{"compound": "melt-quenched amorphous 89SiO₂-11MgO (mol%)", "method": "r2SCAN+rVV10", "remark": "a learned potential made the glass", "mean Born effective charge of magnesium [e]": 1.98, "mean Born effective charge of oxygen [e]": -1.63, "mean Born effective charge of silicon [e]": 3.21}
{"compound": "melt-quenched amorphous Ge₄₀Ga₂₅Se₃₅", "method": "r2SCAN+rVV10", "remark": "a learned potential made the glass", "mean Born effective charge of gallium [e]": 2.32, "mean Born effective charge of germanium [e]": 0.49, "mean Born effective charge of selenium [e]": -2.23}
{"compound": "melt-quenched amorphous As₃₆Ga₂₈S₃₆", "method": "r2SCAN+rVV10", "remark": "a learned potential made the glass", "mean Born effective charge of arsenic [e]": -0.01, "mean Born effective charge of gallium [e]": 2.71, "mean Born effective charge of sulfur [e]": -2.09}
{"compound": "melt-quenched amorphous 66.3HfO₂-28.4SiO₂-5.3Ta₂O₅ (mol%)", "method": "r2SCAN+rVV10", "remark": "a learned potential made the glass", "mean Born effective charge of hafnium [e]": 4.80, "mean Born effective charge of oxygen [e]": -2.20, "mean Born effective charge of silicon [e]": 3.55, "mean Born effective charge of tantalum [e]": 5.32}